DFT results

NiGeO<sub>3</sub> in R-3, no. 148, (0001) slab
functional: the study of adsorption in HSE06 (starting from r2SCAN's structures)
ΔE<sub>ads</sub>(OH) at the HSE06 level: 1.40 eV